DFT results

Task: estimate the DFT (PBEsol) result for cubic La2FeScSe6 (No. 225) (1 GPa).
Answer: a 9.658 Å, density 6.286 g cm⁻³ and average nearest-neighbor distance ⟨dNN⟩ 2.550 Å

Task: estimate the DFT (r2SCAN) result for Ge4Te3Se (R3m).
Answer: hole Fröhlich mass 0.091 m_0 and electron effective mass in the Fröhlich model 0.36 m_0

Q: What does DFT (r2SCAN) give for hexagonal Sc3Co2NiSn3 (No. 189)?
A: The Sc 3d partial density of states at the Fermi level per eV per Sc atom is 0.50, the Co 3d partial density of states at the Fermi level per eV per Co atom is 0.59, the Ni 3d partial density of states at the Fermi level per eV per Ni atom is 0.17, the Sn 5s partial density of states at the Fermi level per eV per Sn atom is 0.009 and the Sn 5p partial density of states at the Fermi level per eV per Sn atom is 0.20.

Q: What does hybrid DFT (HSE06) give for orthorhombic LaBi3O4Br4 (No. 38)?
A: The calculated smallest valence-to-conduction band separation at the same k-point is 3.25 eV and the calculated energy gap including spin-orbit interaction is 2.71 eV.

Q: What does DFT (r2SCAN) give for monoclinic LiPb2PdO6 (No. 14)?
A: The intraband plasma frequency is 2.10 eV, the rms Fermi velocity ⟨v_F²⟩^(1/2) is 2.55 ×10⁵ m/s, the ρ0λ product is 31.7 ×10⁻¹⁶ Ω m², the ωp,min is 1.63 eV, the maximum plasma energy ħω_p is 2.47 eV and the ρλ along the most favorable axis is 23.9 ×10⁻¹⁶ Ω m².

Q: What does DFT (r2SCAN) give for LiNbO3-type PbZnO3 (No. 161)?
A: The rate of change of the band gap with pressure is 8.6 meV/GPa, the calculated bandgap volume deformation potential αV is -1.26 eV, the calculated V(∂Eg^dir/∂V) is -1.26 eV and the bulk modulus is 146 GPa.

Q: What does DFT (r2SCAN) give for orthorhombic ErNiB4 (No. 55)?
A: The bulk elastic modulus is 210 GPa.

Q: What does r²SCAN+rVV10 give for monoclinic C8H8BF2LiN2O4 (No. 11)?
A: The EFG tensor eigenvalue Vzz for Li is 0.154 ×10²¹ V/m², the asymmetry parameter of the electric field gradient at Li is 0.33, the abs(CQ) for Li is 0.149 MHz, the highest zero-field quadrupole resonance frequency of the Li nuclei is 0.076 MHz, the EFG tensor eigenvalue Vzz for B is 0.34 ×10²¹ V/m² and the asymmetry parameter of the electric field gradient at B is 0.29.

Task: estimate the HSE06 with spin–orbit coupling result for the Si1−xGex (x = 0.6875)/Ge1−xSnx (x = 0.09375) interface, pseudomorphic on Ge(110).
Answer: CBO (second layer − the first layer) -0.117 eV, VBO (first layer − the second layer) -0.412 eV, calculated band gap Eg of the first layer 0.893 eV and calculated band gap Eg of the second layer 0.364 eV

Task: estimate the DFT (r2SCAN) result for a neutral In vacancy in Ag3In2(PO4)3 (C2/c) (In-rich).
Answer: formation energy of the unrelaxed defect 8.49 eV

Q: What does r²SCAN+rVV10 give for monoclinic Ra3In2Bi4 (No. 12)?
A: The intraband plasma frequency is 1.14 eV, the rms Fermi velocity ⟨v_F²⟩^(1/2) is 3.91 ×10⁵ m/s, the ρ0λ product is 158 ×10⁻¹⁶ Ω m², the ωp,min is 0.76 eV, the maximum plasma energy ħω_p is 1.40 eV and the ρλ along the most favorable axis is 106 ×10⁻¹⁶ Ω m².

Q: What does DFT (r2SCAN) give for cubic La4Rh7Bi6 (No. 229)?
A: The bare conduction-electron plasma energy Ep is 2.38 eV, the lowest plasmon energy is 13.74 eV, the opaque-surface solar absorptance α_sol is 47 %, the visible light transmittance of a 10 nm film is 31 % and the average interband ε₂ between 800 and 2500 nm is 37.

Q: What does r²SCAN+rVV10 give for orthorhombic Rb2LiInP2 (No. 72)?
A: The energy spacing of the two uppermost valence bands is 0.12 eV.

Q: What does DFT (r2SCAN) give for orthorhombic LaInS3 (No. 62)?
A: The energy above the convex hull is 20 meV/atom, the cohesive energy Ec is 4.67 eV per atom and the density is 5.23 g cm⁻³.
As measured, LaInS3 (orthorhombic, Pbam) has a density of 4.73 g/cm³ (directly measured density).

Q: What does r²SCAN+rVV10 give for ZnO (0001)A [P63mc] with a Si (111) [Fd-3m] overlayer, fit 2?
A: The ideal work of separation (W_sep) is 2.70 J m-2, the minimum interfacial distance is 1.61 Å and the interface dipole Δ is -1.13 eV.

Q: What does DFT (r2SCAN) give for tetragonal PrCo2As2 (No. 139)?
A: The imaginary part of the interband dielectric function at 3 eV is 10 and the imaginary part of the interband dielectric function at 5 eV is 11.

Q: What does DFT (r2SCAN) give for tetragonal Cu4Te5O12Cl4 (No. 85)?
A: The energy above the convex hull is 0.0 meV/atom, the cohesive energy Ec is 3.61 eV per atom, the density is 4.91 g cm⁻³ and the spin-orbit-corrected formation energy per atom is -0.954 eV per atom.

Task: estimate the DFT (r2SCAN) result for alpha-KNO3 (No. 62).
Answer: calculated smallest valence-to-conduction band separation at the same k-point 3.51 eV

Task: estimate the DFT (r2SCAN) result for YSi3 (I4/mmm).
Answer: shear modulus 51.7 GPa, elastic modulus (E) 131 GPa, Poisson's ratio 0.26, density 4.07 g cm⁻³, bulk modulus 92.4 GPa and elastic anisotropy index Aᵁ 0.06

Task: estimate the r²SCAN+rVV10 result for monoclinic TlTcBr6 (No. 12).
Answer: E_exf per unit area 15.1 meV Å⁻², E_exfoliation 82 meV/atom, monolayer ionization potential 6.35 eV and monolayer electron affinity χ 5.85 eV

Task: estimate the r²SCAN+rVV10 result for trigonal SrRh2As2 (No. 154) (remark: doubtful: it includes the strain energy of another functional's geometry).
Answer: E_form -0.88 eV per atom

Q: What does r²SCAN+rVV10 give for a-Ge–Sb–Te (25 at.% Ge, 20 at.% Sb and 55 at.% Te) (remark: a learned potential made the glass)?
A: The density is 5.63 g cm⁻³.

Q: What does DFT (r2SCAN) give for AgAu6Al2 (Amm2)?
A: The bare conduction-electron plasma energy Ep is 5.60 eV, the lowest unscreened intraband plasma energy over electric-field directions is 5.35 eV, the −Re(ε)/Im(ε) at a wavelength of 633 nm is 0.99, the opaque-surface solar absorptance α_sol is 27 %, the visible light transmittance of a 10 nm film is 25 % and the spectral extent of optical hyperbolicity is 0.00 eV.

Task: estimate the HSE06 with spin–orbit coupling result for mobile holes (h⁺) in rhombohedral Bi3InO6 (No. 148).
Answer: Seebeck coefficient at 300 K and a carrier concentration of 1e+18 cm⁻³ 726 μV/K, Seebeck coefficient at 300 K and a carrier concentration of 1e+19 cm⁻³ 528 μV/K, Seebeck coefficient at 300 K and a carrier concentration of 1e+20 cm⁻³ 330 μV/K and Seebeck coefficient at 300 K and a carrier concentration of 1e+21 cm⁻³ 133 μV/K